First-principles data

SrCaZr₂O₆ in #26 by r2SCAN, Reuss's bound at 300 K => Reuss bulk modulus at 300 K by r2SCAN 154.2 GPa